| Compound | Space group | Case | Theory | Surface ionization potential (IP) [eV] |
|---|---|---|---|---|
| C10H8Br4CdN2 | P21/c | (11-2) surface, ending in Br (out of HBr2) over Cd, HBr2 and N, from the bulk band edges | HSE06 | 7.23 |